Computed values

Bi2NpMoO8 [#65] / r²SCAN / ΔEf: -2.1 eV/atom
K2ZnSiTe4 [#121] / r²SCAN / ΔEf: -0.7 eV/atom
Pb2ZnSe2Te [#119] / PBEsol / ΔEf: -0.3 eV/atom
MnTaO4 [#13] / HSE06 / ΔEf: -2.5 eV/atom